Compound & Space group & Method & Result \\
\hline
CaIrP & Pmc2$_{1}$ & r²SCAN & calculated band gap with spin-orbit coupling 0.00 eV \\
Yb$_{2}$Ag$_{7}$ & Cmcm & r²SCAN & electrons per atom (filled shells, Yb 5d) 1.9; band centre from the Fermi level (filled shells, Yb 5d) -2.96 eV; electrons per atom (filled shells, Yb 4f) 13.8; band centre from the Fermi level (filled shells, Yb 4f) -0.26 eV; electrons per atom (filled shells, Ag 4d) 9.8; band centre from the Fermi level (filled shells, Ag 4d) -5.03 eV \\
Y$_{2}$Ag$_{3}$GeTe$_{6}$ & C2/m & r2SCAN+rVV10 & states at the Fermi level 0.34 per eV per atom \\
KBS2O8 & P4/ncc & r2SCAN shifted to the HSE06 gap & refractive index at long wavelengths 1.57; electronic permittivity 2.47; refractive index at 589 nm 1.58; birefringence at long wavelengths 0.014; birefringence at 589 nm 0.014; Abbe number 91 \\
Cs$_{7}$Fe$_{2}$O$_{8}$ & P2$_{1}$/c & r2SCAN+U & elastic constant (C44) 10.0 GPa; elastic constant (C55) 13.7 GPa; elastic constant (C66) 9.9 GPa; elastic constant (C15) 4.3 GPa; elastic constant (C25) 2.5 GPa; elastic constant (C35) -2.4 GPa \\
Li$_{4}$MnFeO$_{6}$ & C2 & r2SCAN+U & net magnetic moment 0.0 μB/atom \\
Bi$_{5}$Al$_{2}$O$_{12}$ & C2/m & r²SCAN & net magnetic moment 0.1 μB/atom \\
C30H24CdN4O8 & P-1 & r2SCAN+rVV10 & electrons per atom (filled shells, N 2p) 3.7; band centre from the valence band top (filled shells, N 2p) -5.32 eV; electrons per atom (filled shells, H 1s) 0.6; band centre from the valence band top (filled shells, H 1s) -6.06 eV; electrons per atom (filled shells, Cd 4d) 10; band centre from the valence band top (filled shells, Cd 4d) -6.17 eV \\